DFT results

r2SCAN meta-GGA gives BaMg4Cd2 (P42/mnm) a spectral width of the hyperbolic region of 0.00 eV, a C*$_{ab}$ of 1, a L* value of 89, an a* (redness/greenness) of 1, a b* of 1 and a smallest principal plasma frequency ħω_p of 4.01 eV.